Simulation summary

At the LDA level, Mg2SnGeP4 in I-4, No. 82 shows a volume of 22.8 Å³ per atom.
At the HSE06 level, TaVCu6Zn4 in I4/mmm, No. 139 shows a volume of 13.3 Å³ per atom.
At the r²SCAN level, HfZr2Fe9 in R-3m, No. 166 shows a volume of 14.2 Å³ per atom.
According to SevenNet-0 (machine-learned potential), RuCo2NiAl4 in P4/mmm, No. 123 has a volume of 12.3 Å³ per atom.